First-principles data

Ti2WAl2 [C2/m]; PET-OMat-S (machine-learned potential); conventional cell volume 161.2 Å³; number of formula units Z 2